r2SCAN+U predicts that CrP2O7 (space group P2_1/c) has a mean atomic volume of 12 Å³/atom.
HISS predicts that NbW2MoSi8 (space group Cmmm) has a calculated band gap Eg of 0.0 eV.
r2SCAN+SOC predicts that V4TaC5 (space group I4/m) has a mean atomic volume of 9 Å³/atom.
DFT-HSE06 predicts that Ti in an interstitial position in glassy WO3 (mean over sites) (remark: this method failed its lab check; a learned potential made the glass) has a (4+/3+) defect level above the top of the valence band of 2.85 eV and a (4+/3+) defect level below the bottom of the conduction band of 0.91 eV.
r2SCAN+rVV10 gives glassy aluminum hafnium tantalum oxide (Al0.4Hf0.36Ta0.24O1.92) (remark: a learned potential made the glass) a harmonic phonon specific heat at 100 K of 0.131 J g⁻¹ K⁻¹, a harmonic phonon specific heat at 150 K of 0.204 J g⁻¹ K⁻¹, a harmonic phonon specific heat at 200 K of 0.264 J g⁻¹ K⁻¹, a harmonic phonon specific heat at 250 K of 0.311 J g⁻¹ K⁻¹, a harmonic phonon specific heat at 300 K of 0.348 J g⁻¹ K⁻¹ and a harmonic phonon specific heat at 400 K of 0.396 J g⁻¹ K⁻¹.
r2SCAN+rVV10 predicts that Y4AgTe2Se (space group P2/m) has a G of 30.9 GPa, a Young's modulus of elasticity of 80.4 GPa, a Poisson coefficient of 0.30, a ρ of 6.13 g/cc, a bulk modulus B of 67.1 GPa and a universal anisotropy index A^U of 2.2.
DFT-r2SCAN predicts that Ti3WAl2 (space group P4/mmm) has a G of 69.2 GPa, a Young's modulus of elasticity of 178 GPa, a Poisson coefficient of 0.29, a ρ of 6.56 g/cc, a bulk modulus B of 140 GPa and a universal anisotropy index A^U of 0.63.
PBEsol+DMFT at 600 K with a fixed double counting predicts that C40 VSi2 has a minimum of the magnetic-ion character at the VBM and at the CBM (DMFT, 0 if gapless or if the gap is set by a wide band) of 0.00 %.
r2SCAN+rVV10 predicts that Y4SbAs2Se (space group P2/m) has an ε″ (interband, 3 eV) of 9.3 and an ε″ (interband, 5 eV) of 9.0.
DFT-r2SCAN predicts that Sc3PtGaAl2Ge2 (space group Amm2) has a Ga 4p orbital occupancy per atom of 2.4, a centroid of the occupied Ga 4p PDOS (EF = 0) of -4.26 eV, an Al 3p orbital occupancy per atom of 2.3, a centroid of the occupied Al 3p PDOS (EF = 0) of -4.46 eV, a Ge 4s orbital occupancy per atom of 1.3 and a centroid of the occupied Ge 4s PDOS (EF = 0) of -9.63 eV.
DFT-HSE06 predicts that a (10-11) slab of LaIr3Si7 (space group R-3c) (terminated by Si over IrSi, from the bulk band edges) has a surface ionization potential of 4.3 eV.
DFT-PBEsol gives TaCoCu4 (space group F-43m) an E_f of 0.1 eV per atom.
r2SCAN + spin-orbit coupling gives Ba3Cu2O4Cl2 (space group Pmma) a magnetic anisotropy energy (MAE) of 0.13 meV per magnetic atom.
HSE06 + spin-orbit coupling predicts that positive charge carriers (holes) in Ba2SiP2 (space group P2_1/c) has a S (300 K, doping 1e+18 cm⁻³) of 447 uV/K, a S (300 K, doping 1e+19 cm⁻³) of 255 uV/K, a S (300 K, doping 1e+20 cm⁻³) of 101 uV/K and a S (300 K, doping 1e+21 cm⁻³) of 50 uV/K.
DFT-r2SCAN predicts that Ti2PtAl3 (space group Cmmm) has an E_f of -0.7 eV per atom.
DFT-PBEsol predicts that Mg2ZnCoF8 (space group P-1) (remark: doubtful) has a direction-averaged hole mass mh (harmonic mean) of 7.455 m_e.